When Rh4PtAl5 (110) (P4/mmm) (4.2 Å film) is calculated with PET-OMat-S (machine-learned potential), the surface energy per unit area is 1.69 J/m².

When ordered In0.75Al0.25Sb (110) (P-43m) is calculated with r²SCAN+rVV10, the surface energy per unit area is 0.60 J/m².

We ran r²SCAN on LiBeN (001) (P2_1/c) (9.4 Å film) and found that its surface energy per unit area is 2.65 J/m².

We ran r²SCAN+rVV10 on the (10-1) surface of Gd3MnI3 (P21/m) (ending in I over I and Gd) and found that its surface energy per unit area is 0.28 J/m².

When the (010) surface of C2H4LiO5P (P21/c) (ending in H over Li) is calculated with r²SCAN+rVV10, the surface energy per unit area is 0.29 J/m².

When Ni4AlSi3 (01-12) (R3) (no spin) is calculated with r²SCAN, the surface energy per unit area is 1.47 J/m².

We ran PBEsol on Y6Rh5Pd (010) (Cmmm) (14.4 Å film) and found that its surface energy per unit area is 1.38 J/m².

We ran r²SCAN+rVV10 on ordered Hg0.4Cd0.4Zn0.2Te (001) (I-4m2) (remark: may be polar) and found that its surface energy per unit area is 1.06 J/m².

When BaClF5 (001) (P2_1/m) is calculated with r²SCAN, the surface energy per unit area is 0.10 J/m².

We ran r²SCAN+rVV10 on Ba3AlP3 (100) (Cmce) and found that its surface energy per unit area is 0.52 J/m².

We ran r²SCAN+rVV10 on Na6LiSc14As7S14 (2-1-16) (R3) and found that its surface energy per unit area is 0.82 J/m².

We ran PET-OMat-S (machine-learned potential) on the (110) surface of Ta2W (Cmcm) (9.4 Å film) and found that its surface energy per unit area is 3.01 J/m².

When CoCu3Al6 (11-20) (P3m1) (6.1 Å film) is calculated with r²SCAN, the surface energy per unit area is 1.49 J/m².

We ran r²SCAN on the (22-1) surface of Mg15SnTe8S8 (C2) and found that its surface energy per unit area is 0.44 J/m².

When Ti2C (10-17) (R-3m) is calculated with r²SCAN, the surface energy per unit area is 2.16 J/m².

When the (111) surface of LiZnP (F-43m) is calculated with r²SCAN+rVV10 (remark: may be polar), the surface energy per unit area is 0.86 J/m².

We ran r²SCAN on CaY2O4 (111) (Fd-3m) and found that its surface energy per unit area is 1.56 J/m².

We ran r²SCAN+rVV10 on Bi2SeS2 (010) (Immm) (terminated by Bi2SeS2 over Bi2SeS2) and found that its surface energy per unit area is 0.33 J/m².

We ran PBEsol on the (11-20) surface of Zn4Zr3TiN8 (P3m1) and found that its surface energy per unit area is 1.81 J/m².

When PtSnS3 (0001) (R-3) is calculated with r²SCAN+rVV10, the surface energy per unit area is 0.20 J/m².

We ran HSE06 on LaSc2Al2 (100) (P4/mbm) (8.5 Å film) (remark: doubtful: it includes the strain energy of another functional's geometry) and found that its surface energy per unit area is 1.41 J/m².

When wolframite-type InVO4 (010) (terminated by 2 O over V) is calculated with r²SCAN, the surface energy per unit area is 0.68 J/m².

We ran r²SCAN on the (30-31) surface of ReOs3 (P63/mmc) and found that its surface energy per unit area is 3.83 J/m².

We ran r²SCAN on Fe3Al4N5 (061) (C222) and found that its surface energy per unit area is 2.22 J/m².

When LuPtAl (001) (Pnma) (11.5 Å film) is calculated with r²SCAN+SOC (remark: doubtful: it includes the strain energy of another functional's geometry), the surface energy per unit area is 1.73 J/m².

We ran r²SCAN on the (010) surface of Ag2SnGeS4 (Pmn21) (ending in 2 S over 2 Ag) and found that its surface energy per unit area is 0.19 J/m².

When TiCo (100) (Pnma) (13.0 Å film) is calculated with HSE06 (remark: doubtful: it includes the strain energy of another functional's geometry), the surface energy per unit area is 2.47 J/m².

We ran r²SCAN on MnCu4Sn (110) (F-43m) and found that its surface energy per unit area is 1.41 J/m².

When TaB (116) (I4_1/amd) is calculated with r²SCAN, the surface energy per unit area is 3.58 J/m².

We ran r²SCAN on Cs3In(O2)3 (10-14) (R32) and found that its surface energy per unit area is 0.22 J/m².

We ran r²SCAN on ordered ZnSe0.5S0.5 (110) (I-42d) and found that its surface energy per unit area is 0.48 J/m².

When Ag2CdSiS4 (230) (Pc) is calculated with r²SCAN (remark: perhaps lowered by a distortion), the surface energy per unit area is 0.32 J/m².